Sr$_2$Sb (space group P-62m) was studied in DFT-r2SCAN, where its magnetic moment equals 1.00 μB/formula unit.
Tl$_2$MnSiSe$_4$ (space group I-42m) was studied in DFT-r2SCAN, where its M$_{tot}$ equals 0.00 μB per formula unit.
Within optB86b-vdW, Sn2P2S6 (space group R-3) is found to have a total spin moment of 0.00 μB/formula unit.
Within DFT-r2SCAN, lithium thorium iron hydride (LiThFeH5) (space group C222_1) is found to have a net moment per formula unit of 0.00 μB.
Within DFT-r2SCAN, BaZnAl4Si2 (space group P4/mmm) is found to have a total magnetic moment of 0.00 μB/formula unit.
Y5Cr2B7 (space group Cmmm) was studied in DFT-PBE (remark: another spin order may be lower), where its magnetic moment per formula unit equals 1.83 μB.
α-CuAlCl$_4$ was studied in r2SCAN+rVV10, where its net magnetic moment equals 0.00 μB/formula unit.
CaCeEuYBi$_2$Au$_2$O$_{12}$ (space group P1) was studied in DFT-r2SCAN (remark: the magnetic order is undecided), where its total spin moment per formula unit equals 6.0 μB.
Fr$_4$AmO$_4$ (space group C2/m) was studied in r2SCAN+rVV10, where its total spin moment equals 5.00 μB/formula unit.
Within r2SCAN+U, Mn$_2$FeRuO$_6$ (space group R3) is found to have a M$_{tot}$ of 2.0 μB per formula unit.
KBaPbTaO$_6$ (space group F-43m) was studied in DFT-HSE06, where its total magnetic moment equals 0.00 μB per formula unit.
SrWN3 (space group P21/c) was studied in DFT-r2SCAN, where its total magnetic moment equals 0.00 μB per formula unit.
CoAgCu2 (space group Pmm2) was studied in DFT-r2SCAN (remark: another spin order may be lower), where its total spin moment per formula unit equals 1.67 μB.
Within DFT-r2SCAN, Mn$_3$Au (space group Fm-3m) is found to have a M$_{tot}$ of 4.3 μB per formula unit.
V$_3$PdHg$_8$ (space group P4/mmm) was studied in DFT-PBE (remark: another spin order may be lower), where its magnetic moment per formula unit equals 9.32 μB.
Hf6Nb2VIn3 (space group Cmmm) was studied in PBEsol+SOC (remark: another spin order may be lower), where its total spin moment equals 1.16 μB/formula unit.